Compound  Space group  Case  Functional  Remark  Result
Cs2CdSn3Se8  P2_12_12_1  In at the Cd position (In_Cd)  r2SCAN+rVV10 with HSE06 band edges  further charges may be stable  number of unpaired electrons per defect of charge +1 0.00; number of unpaired electrons per defect of charge 0 1
PbSb2O6-type CaSb2O6  -  interstitial O (O_i)  r2SCAN with HSE06 band edges  -  number of unpaired electrons per defect of charge +2 0.00; number of unpaired electrons per defect of charge +1 1; number of unpaired electrons per defect of charge 0 0.00; number of unpaired electrons per defect of charge -2 0.00